Computed values

r²SCAN run on Si33C31 (space group Pm) finished: unit cell volume = 677.8 Å³, number of formula units Z = 1, volume per atom = 10.59 Å³